DFT results

Zr3Pd2Cu in No. 123 by DFT (r2SCAN) → hyperbolic bandwidth 0.00 eV, mean imaginary part of the interband dielectric function from 800 to 2500 nm 45